Crystal & Space group & Functional & Highest phonon energy [meV] \\
\hline
Sr10Si10O & Immm & r²SCAN & 57 \\